Q: What does r2SCAN + spin-orbit coupling give for C8H5F2N3S in P21/c?
A: The valence spin splitting is 0.00 meV, the valence spin splitting coefficient α is 0.00 eV Å, the conduction spin splitting is 0.00 meV and the conduction spin splitting coefficient α is 0.00 eV Å.

Q: What does r2SCAN + spin-orbit coupling give for C12H13BrO2 in C2, #5?
A: The valence spin splitting is 3 meV and the conduction spin splitting is 0.00 meV.

Task: estimate the r2SCAN + spin-orbit coupling result for Li6S2Te in I4/mmm, #139.
Answer: valence spin splitting 0.00 meV, valence spin splitting coefficient α 0.00 eV Å, conduction spin splitting 0.00 meV and conduction spin splitting coefficient α 0.00 eV Å

Task: estimate the r2SCAN + spin-orbit coupling result for As2F14H2Zn in P-1, #2.
Answer: valence spin splitting 0.00 meV, valence spin splitting coefficient α 0.00 eV Å, conduction spin splitting 0.00 meV and conduction spin splitting coefficient α 0.00 eV Å

Q: What does r2SCAN + spin-orbit coupling give for La3NSe3 in P21/c?
A: The valence spin splitting is 0.00 meV, the valence spin splitting coefficient α is 0.00 eV Å, the conduction spin splitting is 0.00 meV and the conduction spin splitting coefficient α is 0.00 eV Å.

Task: estimate the r2SCAN + spin-orbit coupling result for Br6KPbSb in P-31c, #163.
Answer: valence spin splitting 0.00 meV, valence spin splitting coefficient α 0.00 eV Å, conduction spin splitting 0.00 meV and conduction spin splitting coefficient α 0.00 eV Å

Task: estimate the r2SCAN + spin-orbit coupling result for K2Ag2CaCl6 in C2/m.
Answer: valence spin splitting 0.00 meV, valence spin splitting coefficient α 0.00 eV Å, conduction spin splitting 0.00 meV and conduction spin splitting coefficient α 0.00 eV Å

Task: estimate the r2SCAN + spin-orbit coupling result for BeF3Fr in Pnma, #62.
Answer: valence spin splitting 0.00 meV, valence spin splitting coefficient α 0.00 eV Å, conduction spin splitting 0.00 meV and conduction spin splitting coefficient α 0.00 eV Å

Task: estimate the r2SCAN + spin-orbit coupling result for LiNSTh in P4/nmm, #129.
Answer: valence spin splitting 0.00 meV, valence spin splitting coefficient α 0.00 eV Å, conduction spin splitting 0.00 meV and conduction spin splitting coefficient α 0.00 eV Å

Task: estimate the r2SCAN + spin-orbit coupling result for NiSe2Te in P2_1, #4.
Answer: valence spin splitting 21 meV, valence spin splitting coefficient α 0.16 eV Å and conduction spin splitting 45 meV

Q: What does r2SCAN + spin-orbit coupling give for Ca3HfSi2O9 in P21/c?
A: The valence spin splitting is 0.00 meV, the valence spin splitting coefficient α is 0.00 eV Å, the conduction spin splitting is 0.00 meV and the conduction spin splitting coefficient α is 0.00 eV Å.

Q: What does r2SCAN + spin-orbit coupling give for Cs3Cu2I5 in Pnma, #62?
A: The valence spin splitting is 0.00 meV, the valence spin splitting coefficient α is 0.00 eV Å, the conduction spin splitting is 0.00 meV and the conduction spin splitting coefficient α is 0.00 eV Å.

Q: What does r2SCAN + spin-orbit coupling give for I3RhTe6 in R-3c, #167?
A: The valence spin splitting is 0.00 meV, the valence spin splitting coefficient α is 0.00 eV Å, the conduction spin splitting is 0.00 meV and the conduction spin splitting coefficient α is 0.00 eV Å.

Q: What does r2SCAN + spin-orbit coupling give for Br2NbSe2 in P-1, #2?
A: The valence spin splitting is 0.00 meV, the valence spin splitting coefficient α is 0.00 eV Å, the conduction spin splitting is 0.00 meV and the conduction spin splitting coefficient α is 0.00 eV Å.

Task: estimate the r2SCAN + spin-orbit coupling result for SrLaInO4 in Pca21.
Answer: valence spin splitting 0.00 meV and conduction spin splitting 0.00 meV

Task: estimate the r2SCAN + spin-orbit coupling result for Cs3P6N11 in P4132.
Answer: valence spin splitting 0.00 meV, conduction spin splitting 0.00 meV and conduction spin splitting coefficient α 0.05 eV Å